Computed values

| compound | symmetry | case | theory | remark | result | lab value |
|---|---|---|---|---|---|---|
| MgHgZn2Te4 | R3m, no. 160 | - | optB88-vdW | - | calculated band-gap energy 0.3 eV | - |
| YRh2Ga2 | - | (100) film, about 8 Å thick (on the ordered crystal's own axes), with Al for the outermost Ga | DFT (PBEsol) | - | average DOS within approximately ±0.2 eV of the Fermi level 0.500 states/eV per atom | - |
| C9H7NaO7 | P-1, no. 2 | hole carriers | HSE06 + spin-orbit coupling | - | (S²σ/τ)_max at T = 300 K 7.9 ×10¹⁰ W/(m K² s); (S²σ/τ)_max at T = 600 K 9.2 ×10¹⁰ W/(m K² s); (S²σ/τ)_max at T = 900 K 8.7 ×10¹⁰ W/(m K² s) | - |
| ordered Ba0.25Ca0.75Se | P4/mmm, no. 123 | absolute temperature 300 K | r2SCAN+rVV10 | - | κL along a 4.7 W/(m·K); lattice thermal conductivity κl in the b direction 4.7 W/(m·K); lattice thermal conductivity along the c axis 2.5 W/(m·K) | - |
| BaSi6ON8 | Imm2 | C on O's site | HSE06 hybrid DFT | - | (2-/1-) CTL above the VBM 3.43 eV; (2-/1-) CTL below the CBM 2.19 eV | - |
| CsBaInCl6 | P-31c, no. 163 | - | r2SCAN+rVV10 | - | zz component of the Cs electric-field-gradient tensor in its principal axis system 1.29 ×10²¹ V/m²; Cs-site field-gradient asymmetry parameter 0.00; Cs NQCC (absolute value) 0.107 MHz; highest NQR transition frequency for Cs 0.023 MHz; zz component of the Ba electric-field-gradient tensor in its principal axis system 7.80 ×10²¹ V/m²; Ba-site field-gradient asymmetry parameter 0.00 | - |
| Zr6SnSb2 | P-62m, no. 189 | - | r2SCAN meta-GGA | - | bare Drude plasma energy 1.65 eV; energy of the lowest plasmon mode 16.70 eV; −ε′/ε″ (633 nm) 0.52; solar absorptance of an opaque sample 44 %; luminous transmittance T_lum for a 10 nm thin film 37 %; width of the hyperbolic frequency range 0.00 eV | - |
| V2O5 | Cc | V vacancy, site 4a at 0 0.13 0 | r2SCAN with HSE06 band edges | - | (2+/3+) CTL above the VBM 1.41 eV; (2+/3+) CTL below the CBM 1.56 eV; (5-/1-) CTL above the VBM 2.44 eV; (5-/1-) CTL below the CBM 0.54 eV | - |
| CdBeTe2 (100) | Pmc2_1, no. 26 | CdTe termination above BeTe, from the bulk band edges | HSE06 hybrid DFT | - | surface ionization potential (IP) 5.2 eV | - |
| interface between Ag (001) and corundum-structured Al2O3 (11−20) | - | - | r2SCAN+rVV10 with HSE06 band edges | - | electron barrier height 3.35 eV | Ag on Al2O3: Schottky barrier for electrons 2.71 eV (film, 77 K, 2.5 nm thermally grown AlOx tunnel barrier, Fowler-Nordheim tunnelling onset) |
| Y5Zn4Ga | P4/mmm, no. 123 | - | r2SCAN meta-GGA | - | Re εr at 633 nm wavelength 1.8; dielectric loss factor ε″ at 633 nm wavelength 20 | - |
| Ag2CdSiSe2S2 | C2, no. 5 | - | HSE06 + spin-orbit coupling | - | S (undoped, τ ∝ 1/DOS, 900 K) -940 μV/K | - |
| TaMo7 | P4/mmm, no. 123 | uniaxially strained by -2.4% along [110] | DFT (PBEsol) | - | V/N 15 Å3/atom | - |
| Pb3Ga10GeO20 | C2/m, no. 12 | - | r2SCAN meta-GGA | - | formation energy -1.9 eV atom⁻¹ | - |
| baddeleyite-type hafnium oxide | - | Li at an interstitial site | HSE06 hybrid DFT | further charges may be stable | (0/1+) CTL above the VBM 5.40 eV; (0/1+) CTL below the CBM 0.31 eV | - |
| InHBr (001) | C2/m, no. 12 | 4.5 Å thick | MVS | - | conduction band minimum below the vacuum level 2.3 eV | - |
| TiTaO4 | I41md | at 300 K | r2SCAN+U | - | Λ_median of heat-carrying phonons 54 nm; median speed of heat-carrying phonons 3.0 km s⁻¹; median phonon lifetime (heat-carrying modes) 14 ps | - |
| CoRh4Zn2Sn | P4/mmm, no. 123 | - | r2SCAN + spin-orbit coupling | - | Co orbital magnetic moment (spin quantization axis along c) 0.086 μ_B; orbital contribution to the Co magnetic moment with spins oriented along the a axis 0.094 μ_B | - |
| Pd5GaAs | P4/mmm, no. 123 | - | r2SCAN meta-GGA | - | As NQCC (absolute value) 1.86 MHz; highest NQR transition frequency for As 0.930 MHz | - |
| ordered Ta0.75Nb0.25P | Imm2, no. 44 | - | DFT (PBEsol) | - | Debye temperature from elastic wave velocities 475.4 K | - |
| RbLiMoO4 (rubidium lithium molybdate) | Cc, no. 9 | - | r2SCAN meta-GGA | - | maximum thickness-shear electromechanical coupling coefficient k² 8.7 %; highest transverse thin-film piezoelectric coefficient e31,f 0.33 C/m²; largest piezoelectric energy harvesting (PEH) figure of merit 2.1 GPa | - |
| Rh10SnPb | Cmmm | 2 + 2 superlattice | DFT (PBEsol) | - | average DOS within approximately ±0.4 eV of the Fermi level 1.230 states/eV per atom | - |
| C15H11NS | Cmc2_1, no. 36 | - | r2SCAN+rVV10 | - | elastic tensor component C11 32.2 GPa; elastic tensor component C12 8.6 GPa; elastic tensor component C13 4.6 GPa; elastic tensor component C22 18.4 GPa; elastic tensor component C23 7.7 GPa; elastic tensor component C33 17.7 GPa | - |
| ordered Mg0.5Zn0.5S | I-42d, no. 122 | uniaxially strained by +1% along [110] | r2SCAN meta-GGA | - | elastic strain energy 0.462 meV atom⁻¹; uniaxial tensile stress (negative in compression) 0.699 GPa | - |